DFT results

Compound	Symmetry	Case	Functional	Remark	Result
Ba<sub>2</sub>Mg<sub>3</sub>ZnGe<sub>4</sub>	P-4m2	-	r2SCAN	-	wavelength of the dip in reflectivity 700 nm; dip reflectance 37 %
K<sub>5</sub>CoPoO<sub>2</sub>	P4/mmm	-	r2SCAN+rVV10 shifted to the HSE06 gap	-	refractive index in the long-wavelength limit 1.88; ion-clamped dielectric constant 3.54; refractive index n (λ = 589 nm) 2.09; long-wavelength refractive-index anisotropy 0.064; birefringence at 589 nm 0.276; direct absorption edge (α = 1 μm⁻¹) 2.17 eV
Lu<sub>2</sub>YBiO<sub>6</sub>	R3	in the unit cell of Lu<sub>2</sub>BiSbO<sub>6</sub>	r2SCAN	-	lowest ω<sub>opt</sub>(Γ) (< 0 if imaginary) 66.05 cm^-1; ⟨ε<sub>∞</sub>⟩ 4.230; zero-frequency electronic refractive index (directional average) 2.057; optical birefringence (extraordinary minus ordinary) -0.043
Rb<sub>3</sub>Bi<sub>2</sub>PaO<sub>9</sub>	P-3m1	-	r2SCAN	-	m<sub>e</sub>* 0.21 mₑ
LaAuAl6	P4/mmm	-	r2SCAN	-	DOS at the Fermi level 0.24 per eV per atom
BaNbVO<sub>6</sub>	P3	-	r2SCAN	-	C<sub>11</sub> 189 GPa; C<sub>12</sub> 91.3 GPa; C<sub>13</sub> 48.2 GPa; C<sub>33</sub> 97.1 GPa; C<sub>44</sub> 32.7 GPa; C<sub>14</sub> -5.8 GPa
ZnFeSiO<sub>4</sub>	Cmcm	-	r2SCAN+U	-	nearest-neighbour bond length d(Si–O) 1.63 Å; nearest-neighbour bond length d(Zn–O) 1.92 Å; nearest-neighbour bond length d(Fe–O) 2.07 Å
perovskite barium zirconium trisulfide	Pnma	Al<sub>Zr</sub>	HSE06	further charges may be stable	trap level E<sub>t</sub> − E<sub>v</sub> (3+/-) 0.87 eV; trap depth E<sub>c</sub> − E<sub>t</sub> (3+/-) 0.94 eV
delta′-dititanium nitride	-	-	r2SCAN, quasi-harmonic to first order	-	r2SCAN-calculated average linear thermal expansivity at room temperature 5.0 ×10⁻⁶ K⁻¹; average linear thermal expansion coefficient from 300 to 1000 K calculated with r2SCAN 6.24 ×10⁻⁶ K⁻¹; average Grüneisen parameter at room temperature (r2SCAN) 1.10; constant-volume thermal pressure coefficient at room temperature from the r2SCAN functional 2.82 MPa/K
SrNiPaS<sub>3</sub>	Cmcm	-	r2SCAN shifted to the HSE06 gap	-	refractive index along the a axis at 589 nm 2.60; real part of the refractive index for E ∥ b at 589 nm 3.05; n<sub>c</sub>(589 nm) 4.44
MnZn<sub>8</sub>	I4/mmm	-	r2SCAN	-	bulk modulus B<sub>0</sub> 91 GPa
LaCuSeTe	R-3m	-	MACE-MPA-0 (machine-learned potential)	-	volume 27 A^3/atom
SrMg2O3	Immm	electrons	HSE06 + spin-orbit coupling	-	thermopower at 600 K for a doping level of 1e+18 cm⁻³ -468 μV/K; thermopower at 600 K for a doping level of 1e+19 cm⁻³ -274 μV/K; thermopower at 600 K for a doping level of 1e+20 cm⁻³ -108 μV/K
Na2TlMnCl8	P-1	-	r2SCAN+U+rVV10	-	magnetization M 0.3 μ_B/atom
Ba<sub>2</sub>Au<sub>6</sub>GaSi<sub>2</sub>	R-3m	-	r2SCAN	-	principal EFG component V<sub>zz</sub> at the Ba site -1.78 ×10²¹ V/m²; quadrupole asymmetry parameter for barium 0.00; magnitude of the Ba quadrupole coupling constant 10.2 MHz; maximum barium nuclear quadrupole resonance (NQR) frequency 5.08 MHz; principal EFG component V<sub>zz</sub> at the Ga site -7.64 ×10²¹ V/m²; quadrupole asymmetry parameter for gallium 0.00
LuNi<sub>2</sub>Si<sub>2</sub>	I4/mmm	uniaxial [100] strain of +2%	vdW-DF-cx	-	volume 14 A^3/atom